Simulation summary

According to DFT (r2SCAN), the (10-12) surface of Mn5Si3-type Zr5Si3 [P63/mcm] has a surface energy of 1.88 J/m². At the hybrid DFT (HSE06) level, a Cu1 In2 Ni2(10-10) slab [P-3m1] (3.6 Å film) (remark: doubtful: it includes the strain energy of another functional's geometry) shows a surface energy of 1.40 J/m². According to DFT (r2SCAN), an O10 Sn2 Ti3(1 0 0) slab [Cmm2] has a surface energy of 0.85 J/m². According to r2SCAN+U, a F6 Ga1 In1 Ni1(11-22) slab [P312] (F termination above NiInGaF4) has a surface energy of 0.39 J/m². At the r2SCAN+rVV10 level, the (110) surface of Ti2TcIr [Fm-3m] shows a surface energy of 3.22 J/m². According to DFT (r2SCAN), a Bi1 Li1 Se2(2 0 1) slab [P4_12_12] has a surface energy of 0.25 J/m². At the r2SCAN+U level, a Ni2 O4 Ti1(1 0 0) slab [Fd-3m] shows a surface energy of 1.55 J/m². According to DFT (r2SCAN), a Heusler Ni2ZrSn(1 0 0) slab (a half layer of Ni termination above ZrSn) has a surface energy of 1.94 J/m².